Computed values

Q: What does r2SCAN+rVV10 with HSE06 band edges give for the tetragonal MgSiAs₂(001)/tetragonal CdSnP₂(100) heterojunction (remark: not checked against measurements)?
A: The valence band lineup (film measured from the substrate) is 0.01 eV and the conduction band lineup (film measured from the substrate) is 0.57 eV.